## Sr₂Si₅N₈ (space group Pmn2₁, no. 31)
BEEF-vdW results
unit cell volume (30 atoms): 370.8 Å³